Computed values

According to r²SCAN, LaPtGe in I41md has a London magnetic penetration depth of the defect-free crystal from r2SCAN of 91 nm, a ξ_clean (r²SCAN) of 40 nm, a relative width of the superconducting gap distribution on the Fermi surface (r2SCAN functional) of 54 % and a λ⟨ω²⟩ (r2SCAN) of 122 meV².